Simulation summary

Calculations on C13H10F3N3O2 (P-1) with r2SCAN+rVV10 yield an average C Bader charge of 0.38 e, an average H Bader charge of 0.26 e, an average O Bader charge of -1.25 e, an average N Bader charge of -0.99 e and an average F Bader charge of -0.68 e.
With r2SCAN+rVV10, we obtain for Ag2CdSnSe3S (Cm) an average Ag Bader charge of 0.35 e, an average Cd Bader charge of 0.85 e, an average Sn Bader charge of 1.35 e, an average Se Bader charge of -0.69 e and an average S Bader charge of -0.84 e.
With r2SCAN+rVV10, we obtain for LaAgPoS (R-3m) an average La Bader charge of 1.84 e, an average Ag Bader charge of 0.13 e, an average Po Bader charge of -0.70 e and an average S Bader charge of -1.27 e.
With DFT (r2SCAN), we obtain for CaMnOS (Cmc21) an average Ca Bader charge of 1.55 e, an average Mn Bader charge of 1.29 e, an average O Bader charge of -1.42 e and an average S Bader charge of -1.42 e.
With r2SCAN+U, we obtain for Ba2Fe3O8 (P-1) an average Ba Bader charge of 1.64 e, an average Fe Bader charge of 1.90 e and an average O Bader charge of -1.12 e.
Calculations on SrCuTe2Se4 (I-42m) with r2SCAN+rVV10 yield an average Sr Bader charge of 1.56 e, an average Cu Bader charge of 0.43 e, an average Te Bader charge of 0.38 e and an average Se Bader charge of -0.69 e.
Calculations on HfVAu4 (P4/mmm) with DFT (r2SCAN) yield an average Hf Bader charge of 1.90 e, an average V Bader charge of 1.27 e and an average Au Bader charge of -0.79 e.
With DFT (r2SCAN), we obtain for CaSc2HfS6 (R3) an average Ca Bader charge of 1.53 e, an average Sc Bader charge of 1.90 e, an average Hf Bader charge of 2.30 e and an average S Bader charge of -1.27 e.